DFT results

tetragonal Fe4Hf5Sc in P4/mmm, No. 123 by DFT (r2SCAN) → saturation magnetisation μ_0M_s 0.22 T, DOS spin polarization at EF 54 %
monoclinic CrMn6Mo2Si3 in C2/m, No. 12 by hybrid DFT (HSE06) → density of states within about 0.4 eV of the Fermi energy 0.223 states/eV per atom
CaCo2O4 in Pnma, O vacancy, site 4c at 0.08 0.25 0.57, in the growth that favours it most by r2SCAN with HSE06 band edges → formation energy (EF = Eg/2) 2.27 eV
hexagonal dizirconium silicide (Zr2Si) in P-62m, No. 189 by DFT (r2SCAN) → average atomic basin volume of zirconium from Bader analysis 17.2 Å³, average atomic basin volume of silicon from Bader analysis 25.1 Å³
cubic ordered Sr0.25Ca0.75O in Pm-3m, No. 221 by DFT (PBEsol) → volume 14.4 A^3/atom
La2CoMnO6 in P21/c, at 300 K by r2SCAN+U → cubic anharmonic force as a percentage of the harmonic force at classical thermal displacements 14, four-phonon share of heat-carrying phonon scattering in per cent 5, percentage of lattice thermal conductivity from wave-like tunnelling 10
trigonal FeO6PbPu in P-31c, No. 163 by r2SCAN+U → energy separation to the next valence band of the same spin 0.00 eV
orthorhombic ordered In0.2Al0.8Sb in Imm2, No. 44, In monovacancy (V_In) by hybrid DFT (HSE06) (remark: further charges may be stable) → (+1/-1) CTL below the CBM 1.19 eV, (-1/-2) CTL below the CBM 1.11 eV, (-2/-3) CTL above the VBM 0.97 eV, (-2/-3) CTL below the CBM 0.63 eV
monoclinic Rb2Se6U2Zr in C2/m, No. 12 by r2SCAN+rVV10 → U 6d PDOS at EF (states/eV/U atom) 0.053, U 5f PDOS at EF (states/eV/U atom) 0.34, Zr 4d PDOS at EF (states/eV/Zr atom) 0.11, Se 4p PDOS at EF (states/eV/Se atom) 0.023
BaCuAs in P213, (001) surface, 9.9 Å film by PET-OMAD-S+D3(BJ) (machine-learned potential) → surface energy 1.01 J m-2
monoclinic Cl3F2Pu2 in C2/m, No. 12 by r2SCAN shifted to the HSE06 gap → calculated absorption onset relative to the band gap 0.01 eV, energy at which direct absorption first reaches 10 per micrometre 0.41 eV, absorption coefficient at 589 nm from direct transitions 2.9 per μm, ideal PCE at 0.5 μm absorber thickness (direct transitions only) 6.9 %
trigonal PbRb2Sb2Sn in P3m1, No. 156 by r2SCAN+rVV10 → effective mass of conduction electrons within the a–b plane 0.15 m₀, conduction-band effective mass along c 0.25 m₀
amorphous Hf0.6Zn0.4O0.97N0.42 on top of Si by r2SCAN with hybrid band edges (remark: a learned potential made the glass; this method failed its lab check) → conduction-edge offset (barrier for electrons) 0.796 eV, valence-edge offset (barrier for holes) 1.948 eV
orthorhombic O7SbY3 in Cmcm, No. 63 by DFT (r2SCAN) (remark: without LO-TO splitting) → ω_max(Γ) 797 1/cm
Sc5Fe4Cu in P4/mmm by DFT (PBEsol) → ρ_calc 5.666 g cm⁻³, mean NN distance 2.660 Å, lattice constant a 3.100 Å, c lattice constant 15.60 Å, avg. 1NN shell distance (Sc site) 2.796 Å
Li2CdGeBr6 in R3 by r2SCAN+rVV10 → mean atoms-in-molecules (AIM) charge on Li 0.91 e, mean atoms-in-molecules (AIM) charge on Cd 1.09 e, mean atoms-in-molecules (AIM) charge on Ge 1.03 e, mean atoms-in-molecules (AIM) charge on Br -0.66 e
triclinic C14H10N2O4S in P-1, No. 2 by r2SCAN+rVV10 → electron DOS mass mde 15 m₀, conduction band effective density of states Nc at 300 K 1.5e+21 cm^-3, E_CB2 − E_CB1 0.04 eV, effective hole mass 5.8 m₀, effective hole mass for density of states calculations 6.8 m₀, NV (300 K) 4.4e+20 cm^-3
Ti2Pt2SnSi in Pm, Ti vacancy, site 1b at 0.63 0.5 0.88 by DD-RSH-CAM → (-1/-2) CTL above the VBM 0.39 eV, (-1/-2) CTL below the CBM 0.83 eV, (-2/-3) CTL above the VBM 0.54 eV, (-2/-3) CTL below the CBM 0.68 eV, (-3/-4) CTL above the VBM 0.65 eV, (-3/-4) CTL below the CBM 0.57 eV
orthorhombic AuCuIn2S4 in Fmm2, No. 42 by DFT (r2SCAN) → Cu 3d orbital occupancy per atom 9.7, band center ε_3d − E_VBM of occupied Cu states -1.39 eV, Au 5d orbital occupancy per atom 9.6, band center ε_5d − E_VBM of occupied Au states -3.27 eV, In 5s orbital occupancy per atom 1.0, band center ε_5s − E_VBM of occupied In states -6.65 eV
MnNi8Al2 in C2/m by r2SCAN with spin–orbit coupling → magnetization due to electron spin 0.65 T
trigonal C2Ga2NbV3 in P3m1, No. 156 by DFT (r2SCAN) (remark: metallic, and in good metals electrons carry most of the heat) → K/μ 1.51, longitudinal sound velocity 7.17 km s⁻¹, transverse speed of sound 4.25 km s⁻¹, average sound velocity 4.71 km s⁻¹, Debye temperature TD 604 K, minimum lattice thermal conductivity 1.6 W/mK
β-gallium oxide in C2/m, No. 12, In–F complex (In_Ga–F_O) by PBE0 → binding energy of the complex for (F_O–In_Ga)⁺¹ from F_O⁺¹ + In_Ga⁰ (isolated defects minus complex) 0.00 eV
YAg5 in C2/m by DFT (r2SCAN) → Y 4d PDOS at EF (states/eV/Y atom) 1.03, Ag 4d PDOS at EF (states/eV/Ag atom) 0.051
tetragonal Mo2Ni in I4/mcm, No. 140, lattice parameters set to Ta2Ni values by rVV10 → calculated Eg 0.00 eV
triclinic Ag2B4O7 in P-1, No. 2 by DFT (r2SCAN) → Ag 4d orbital occupancy per atom 9.9, band center ε_4d − E_VBM of occupied Ag states -1.48 eV, B 2p orbital occupancy per atom 1.1, band center ε_2p − E_VBM of occupied B states -6.12 eV, O 2p orbital occupancy per atom 4.9, band center ε_2p − E_VBM of occupied O states -4.11 eV
monoclinic ordered Sn0.45Ge0.15Si0.4 in C2, No. 5 by DFT (r2SCAN) (remark: doubtful: the gap is so narrow that the bands may be crossed or inverted) → calculated Eg 0.07 eV
tetragonal F7KTl2Zn2 in I4/mmm, No. 139 by DFT (r2SCAN) → Vzz(Zn) -1.73 ×10²¹ V/m², zinc electric field gradient (EFG) asymmetry parameter 0.00, magnitude of the Zn quadrupole coupling constant 5.09 MHz, highest pure quadrupole resonance frequency of zinc 1.53 MHz
rhombohedral Li3ScSe3 in R-3, No. 148 by DFT (r2SCAN) → volume 20.4 A^3/atom
tetragonal Hf2Sc3Si4 in P41212, No. 92 by DFT (r2SCAN) (remark: metallic, and in good metals electrons carry most of the heat) → K/μ 1.61, longitudinal sound velocity 6.00 km s⁻¹, transverse speed of sound 3.50 km s⁻¹, average sound velocity 3.88 km s⁻¹, Debye temperature TD 437 K, minimum lattice thermal conductivity 1.0 W/mK
hexagonal LiNaS in P-62m, No. 189 by AFQMC on cohesion (with the RPA's size correction) → AFQMC cohesive energy 3.31 eV per atom, relative correlation contribution to the cohesive energy 32 %
orthorhombic BiNaPb in Cmc21, No. 36 by r2SCAN+rVV10 → DOS(EF) 0.20 per eV per atom
orthorhombic Ag2Al3HfIrZr2 in Amm2, No. 38 by DFT (r2SCAN) → volume 18.1 A^3/atom